First-principles data

We ran rVV10 on monoclinic C10H8P3O6V (C2) and found that its conventional cell volume is 658.3 Å³ and its number of atoms in the cell is 56.
We ran PBEsol on orthorhombic magnesium zinc selenide (MgZn2Se3) (Pmn2_1) and found that its conventional cell volume is 282.7 Å³, its number of atoms in the cell is 12 and its volume per atom is 23.56 Å³.
We ran rVV10 on tetragonal thallium copper silver sulfide (Tl2CuAgS2) (P-4m2) and found that its conventional cell volume (Z = 1) is 138.1 Å³.
We ran r²SCAN+rVV10 on trigonal As1 Bi1 Te2 (P3m1) and found that its conventional cell volume (Z = 3) is 366.3 Å³.
We ran LDA on monoclinic Al2 P1 Sb1 (Cm) and found that its conventional cell volume is 384.9 Å³ and its number of formula units Z is 4.
When monoclinic Pt2 Se3 Te1 (P2/m) is calculated with PBE+D3(BJ), the conventional cell volume is 250.9 Å³, the number of formula units Z is 2 and the volume per atom is 20.91 Å³.
We ran PET-MAD-S 1.6 (machine-learned potential) on monoclinic As1 Nb5 P5 Ta1 (Cm) and found that its conventional cell volume is 388.8 Å³, its number of formula units Z is 2 and its volume per atom is 16.20 Å³.
We ran PBEsol on monoclinic ordered Ge0.75Si0.25O2 (P2) and found that its conventional cell volume (12 atoms) is 106.1 Å³.
When orthorhombic yttrium gallium aluminum nitride (YGa2AlN4) (Pmm2) is calculated with r²SCAN, the conventional cell volume is 100.4 Å³ and the number of atoms in the cell is 8.
When trigonal As1 Ga1 In1 N1 (P3m1) is calculated with PET-MAD-S 1.6 (machine-learned potential), the conventional cell volume is 75.95 Å³ and the number of atoms in the cell is 4.
When tetragonal rubidium manganese chloride (Rb2MnCl4) (I4/mmm) is calculated with r²SCAN, the conventional cell volume is 410.0 Å³ and the number of formula units Z is 2.
We ran r²SCAN on orthorhombic intermetallic VFeCoIr (Pmmm) and found that its conventional cell volume (4 atoms) is 50.00 Å³.
We ran r²SCAN on Cs2Rb2KCuSb2 (R-3m) and found that its conventional cell volume (hexagonal axes, 24 atoms) is 989.2 Å³ and its volume per atom is 41.22 Å³.
When monoclinic intermetallic PdAuSn6 (C2/m) is calculated with r²SCAN, the conventional cell volume (32 atoms) is 867.5 Å³.
We ran PBE on monoclinic Ge1 Si1 Ti1 (C2/c) and found that its conventional cell volume (Z = 4) is 181.8 Å³.
When hexagonal silver indium aluminum oxide (AgIn2AlO5) (P-6m2) is calculated with r²SCAN, the conventional cell volume (9 atoms) is 113.0 Å³.
When tetragonal C1 Cl1 N1 (I4mm) is calculated with r²SCAN+D3(BJ) (remark: doubtful), the conventional cell volume (Z = 2) is 140.2 Å³.
When trigonal Pt2 S3 Te1 (P3m1) is calculated with rVV10, the conventional cell volume is 124.5 Å³, the number of formula units Z is 1 and the volume per atom is 20.75 Å³.
When HfTaCoSi2 (I-4m2) is calculated with SevenNet-0 (machine-learned potential), the conventional cell volume is 153.8 Å³ and the number of atoms in the cell is 10.
We ran r²SCAN on SrHOBr (P63mc) and found that its conventional cell volume (8 atoms) is 161.2 Å³ and its volume per atom is 20.16 Å³.
We ran r²SCAN on tetragonal intermetallic Zr4CuAl (I422) and found that its conventional cell volume is 239.2 Å³, its number of atoms in the cell is 12 and its volume per atom is 19.93 Å³.
We ran PBEsol on trigonal strontium aluminum hydride (SrAl2H2) (P-3m1) and found that its conventional cell volume (Z = 1) is 79.82 Å³ and its volume per atom is 15.96 Å³.
We ran SCAN on trigonal scandium gallium antimonide (ScGaSb2) (P3m1) and found that its conventional cell volume (4 atoms) is 129.5 Å³.
We ran PET-OMAD-S+D3(BJ) (machine-learned potential) on hexagonal titanium silicide (Ti2Si) (P6_3/mmc) and found that its conventional cell volume is 84.32 Å³ and its number of formula units Z is 2.
We ran r²SCAN on cubic intermetallic Ti2MoAl (Fm-3m) and found that its conventional cell volume (16 atoms) is 254.2 Å³.
When TaRh3 (P63/mmc) is calculated with PBEsol, the conventional cell volume is 113.8 Å³ and the number of formula units Z is 2.
When rutile SnO2 is calculated with CHGNet 0.3.0 (machine-learned potential), the conventional cell volume is 75.56 Å³ and the number of formula units Z is 2.
When monoclinic potassium thallium protactinium telluride (K3TlPa2Te6) (C2/m) is calculated with r²SCAN+rVV10, the conventional cell volume (Z = 2) is 903.6 Å³.
When tetragonal Br2 Cd3 Te2 (P-4m2) is calculated with r²SCAN+rVV10, the conventional cell volume (Z = 1) is 233.2 Å³.
We ran LDA on rhombohedral Ga1 In3 S3 Se3 (R3) and found that its conventional cell volume (hexagonal axes, 30 atoms) is 667.1 Å³.
We ran HSE06+D3 on NaCl-type ThN and found that its conventional cell volume (8 atoms) is 132.1 Å³.
When CaI2 (P-3m1) is calculated with PET-MAD (a learned potential that was trained on r²SCAN), at its own relaxed structure and not DFT's, the conventional cell volume (3 atoms) is 127.2 Å³ and the volume per atom is 42.41 Å³.